With r²SCAN+rVV10 with HSE06 band edges, we obtain for I41/a NbO2(100) on P213 FeSi(110) an Ev(NbO2) - Ev(FeSi) of -0.46 eV and an Ec(NbO2) - Ec(FeSi) of -0.40 eV.

With HSE, we obtain for Li2Si2O5 (Pbcn) a calculated smallest direct gap of 7.41 eV and a calculated energy gap including spin-orbit interaction of 7.27 eV.

With r²SCAN, we obtain for ordered Ba0.5Ca0.5In0.5Ga0.5 (F-43m, no. 216) a G of 16.6 GPa, a Young's modulus of elasticity of 42.4 GPa, a ν of 0.28, a density of 4.76 g/cc, a bulk modulus of 31.7 GPa and a universal anisotropy index (5G_V/GR + KV/KR − 6) of 0.20.

Calculations on FeLuSr2O6 (Fm-3m, no. 225) with TM (remark: not the ground state) yield a total magnetic moment per atom of 0.30 Bohr magnetons per atom.